Simulation summary

Compound; Theory; Remark; Φ_m,vac (separated metal slab) [eV]; Unrelaxed work of adhesion [J/m²]
interface between Be₃Mo and Al₂O₃; DFT-r2SCAN; a learned potential made the glass; 4.014; 2.639